CsMnCl3 in R-3m by r2SCAN+U+rVV10 -> computed E_g (direct) 4.49 eV
hexagonal Mn₅Si₃, for T = 300 K by DFT (r2SCAN) -> size of cubic forces relative to harmonic forces in per cent for classical thermal motion 14, four-phonon share of heat-carrying phonon scattering in per cent 9, off-diagonal contribution to lattice thermal conductivity in percent 4
NdS₂ in P2₁/c, for T = 600 K by DFT (r2SCAN) -> median mean free path Λ of thermal energy carriers 9.7 nm, median v_g (heat carriers) 2.5 km s⁻¹, κ-weighted median phonon relaxation time 3.8 ps
TlFeTeO₆ in P3̄1c by r2SCAN+U -> E_above_hull 13 meV/atom, ρ_calc 7.30 g/cm^3, energy of formation including the spin-orbit interaction -1.242 eV/atom
KYMgTe₃ in Cmcm by r2SCAN+rVV10 -> E_above_hull 31 meV/atom, crystal binding energy relative to isolated atoms 3.86 eV/atom, ρ_calc 4.37 g/cm^3, energy of formation including the spin-orbit interaction -1.415 eV/atom
ordered PbMg₃Se₂Te₁.₅S₀.₅ in Fmm2, -3% biaxial strain parallel to (001) by PBEsol+D3(BJ) -> m_e* 0.39 m_e
Y₁₀In₃Bi₃ in P6̄2m by DFT (r2SCAN) -> total spin magnetic moment with spin-orbit coupling 1.36 μB per formula unit
In6Se7 in P21/m, Se vacancy, site 2e at 0.16 0.25 0.49 by hybrid DFT (HSE06) -> charge-state transition level (+2/+1) referenced to the VBM 0.29 eV, charge-state transition level (+2/+1) under the CBM 0.01 eV, charge-state transition level (+1/0) referenced to the VBM 0.31 eV, charge-state transition level (+1/0) under the CBM 0.00 eV
Sc₂GeS₄ in Fd3̄m by DFT (r2SCAN) -> enthalpy of formation -1.57 eV/atom
LaAl (1 1 0) in Cmcm, La termination above La by DFT (r2SCAN) -> work function φ 2.56 eV
TbOsB₂ in Pnma, Mössbauer signal from 189Os nuclei by DFT (r2SCAN) -> Os isomer shift relative to a ¹⁸⁹Ir source -0.03 mm/s
AgZnPS₄ in I4̄ by DFT (r2SCAN) -> E_above_hull 0.0 meV/atom, crystal binding energy relative to isolated atoms 3.26 eV/atom, ρ_calc 3.54 g/cm^3; vs experimental value: AgZnPS4 (orthorhombic, Pna21): density = 3.829 g/cm³ (calculated from X-ray cell)
Pb4Os6O19 in I23 by DFT (r2SCAN) -> volume 13.5 Å^3/atom
LaInTeO₆ in P3̄1c by DFT (r2SCAN) -> E_above_hull 11 meV/atom, crystal binding energy relative to isolated atoms 5.00 eV/atom, ρ_calc 6.11 g/cm^3, energy of formation including the spin-orbit interaction -2.142 eV/atom
Pd5PtAg4 in P4/mmm by DFT (r2SCAN) -> hyperbolic spectral bandwidth Δ(ħω) 0.00 eV, average interband contribution to Im(ε) in the 800–2500 nm range 29
Na₂CdTiO₄ in I4̄ by DFT (r2SCAN) -> enthalpy of formation -2.26 eV/atom
BaYCuSe₃ in Cmcm, holes by r2SCAN + spin-orbit coupling (remark: The undoped crystal's own electrons and holes change the coefficient by 10 μV/K or more up to 10¹⁸ per cm³ at 900 K, and the second set's often at heavier doping and lower temperature too. Those values hang on the gap, and on giving electrons and holes the same relaxation time. r2SCAN usually makes a gap too narrow. HSE06 gives these bands a gap of 1.68 eV) -> Seebeck coefficient (1e+18 cm⁻³ doping, 300 K) 450 μV/K, Seebeck coefficient (1e+19 cm⁻³ doping, 300 K) 260 μV/K, Seebeck coefficient (1e+20 cm⁻³ doping, 300 K) 119 μV/K, Seebeck coefficient (1e+21 cm⁻³ doping, 300 K) 46 μV/K
2H-YCuO₂, -1.2% biaxial strain parallel to (101̄0) by GW (G0W0 from HSE06) -> computed E_gap 4.09 eV; vs experimental value: unstrained YCuO2 (phase not stated): optical gap = 3.5 eV
Ti2OF5 in P3221 by hybrid DFT (HSE06) -> maximum absolute local magnetic moment on Ti (atomic-sphere integration) 0.38 Bohr magnetons, maximum absolute local magnetic moment on O (atomic-sphere integration) 0.14 Bohr magnetons
NaYbMnO₃ in Cmcm by r2SCAN+U -> E_above_hull 231 meV/atom, ρ_calc 5.09 g/cm^3, energy of formation including the spin-orbit interaction -2.373 eV/atom
ordered Na₀.₅Li₀.₅BNH₅ in P1̄, vacancy on the B sublattice, on the 2i (0.36, 0.69, 0.7) site by r2SCAN with HSE06 band edges -> charge-state transition level (+1/-1) referenced to the VBM 4.01 eV, charge-state transition level (+1/-1) under the CBM 1.55 eV
NiZnAl4 in P4/nbm by DFT (r2SCAN) -> enthalpy of formation -0.23 eV/atom
LaIO₅ in C2/c by r2SCAN shifted to the HSE06 gap -> n_∞ 1.91, optical dielectric constant 3.63, real refractive index (589 nm) 1.95, long-wavelength birefringence 0.044, birefringence Δn at 589 nm 0.051, Abbe value 30
Ca₂MgNi₃Ge₄ in P4̄m2 by DFT (r2SCAN) -> N_3d(E_F) of Ca in states/(eV·Ca atom) 0.32, N_3d(E_F) of Ni in states/(eV·Ni atom) 0.57, N_4s(E_F) of Ge in states/(eV·Ge atom) 0.036, N_4p(E_F) of Ge in states/(eV·Ge atom) 0.46
SrLaO2(O2) in Cm by DFT (r2SCAN) (remark: may be too low, without LO-TO splitting) -> phonon cutoff frequency 1158 cm-1
La₂Ru₂Sn₂N in C2/m by DFT (r2SCAN) -> tin 5s occupation number per atom 1.3, occupied Sn 5s band centre relative to E_F -7.79 eV, tin 5p occupation number per atom 2.7, occupied Sn 5p band centre relative to E_F -2.70 eV, nitrogen 2p occupation number per atom 3.8, occupied N 2p band centre relative to E_F -5.56 eV
NaIrSSe in R3m by DFT (PBEsol) -> hole eff. mass (directional harmonic avg.) 0.852 m_e
CsBiTeO6 in P312 by hybrid DFT (HSE06) -> computed E_gap 3.02 eV
LiCu₆Ge in P6̄m2 by MACE-MPA-0 (machine-learned potential) -> volume 12.4 Å^3/atom
W₅Rh in P4/mmm by rMS-RPBEl -> enthalpy of formation 0.14 eV/atom
C₂₈H₁₂F₄I₂N₂ in P1̄ by r2SCAN+rVV10 shifted to the HSE06 gap -> computed onset–gap separation (E_onset − E_gap) 0.00 eV, photon energy at which the direct absorption coefficient reaches 10 μm⁻¹ 2.72 eV, α_dir(589 nm) 0.00 per μm, ideal solar conversion efficiency of a 0.5 micron thick PV cell without phonon-assisted absorption 10.9 %
AlSi₂ON₃ in P6₃/m by DFT (r2SCAN) -> r2SCAN electronic dielectric constant 3.65